Calculated properties

## IrPt3Pb4 (P21/m)
r2SCAN results
volume of the conventional unit cell: 351.0 Å³
number of formula units Z: 2

## CuAu-I ordered InGaAs2 (#115)
PBEsol+D3 results
volume of the conventional unit cell: 100.1 Å³
number of formula units Z: 1
volume per atom: 25.01 Å³

## NaRhBr6 (R-3)
SevenNet-l3i5 (machine-learned potential) results
volume of the conventional unit cell (hexagonal axes, Z = 3): 736.6 Å³

## YAlO3 (#62)
revPBE results
volume of the conventional unit cell (20 atoms): 212.6 Å³

## MnSiO3 (C2/c)
r2SCAN+U results
volume of the conventional unit cell: 464.4 Å³
number of formula units Z: 8

## NaBiSe2 (#123)
PBEsol results
volume of the conventional unit cell: 101.3 Å³
number of atoms in the cell: 4

## delafossite CuRhO2 (R-3m)
r2SCANh results
volume of the conventional unit cell (hexagonal axes): 139.3 Å³
number of atoms in the cell: 12

## CeAl2 (#191)
r2SCAN results
volume of the conventional unit cell (Z = 1): 68.25 Å³
volume per atom: 22.75 Å³

## Pb2Zn2SeSTe2 (#156)
PBE results
volume of the conventional unit cell: 273.2 Å³
number of formula units Z: 1
volume per atom: 34.14 Å³

## HgZnBr4 (I41/a)
r2SCAN+rVV10 results
volume of the conventional unit cell: 729.4 Å³
number of atoms in the cell: 24

## Ta4CuAg3Al4 (#10)
MACE-MPA-0 (machine-learned potential) results
volume of the conventional unit cell (12 atoms): 190.9 Å³

## C8H12P4 (#2)
r2SCAN+D3(BJ) results
volume of the conventional unit cell: 297.3 Å³
number of formula units Z: 1

## Nb2Ag (#140)
r2SCAN+D3(BJ)-ATM results
volume of the conventional unit cell: 216.8 Å³
number of atoms in the cell: 12

## SnGe7Si4 (#1)
PBEsol results
volume of the conventional unit cell: 271.6 Å³
number of formula units Z: 1

## Pb6Mg2TeSSe6 (#107)
SevenNet-0 (machine-learned potential) results
volume of the conventional unit cell: 910.2 Å³
number of formula units Z: 2

## K2GeH6 (#164)
PBEsol results
volume of the conventional unit cell (Z = 1): 111.0 Å³
volume per atom: 12.33 Å³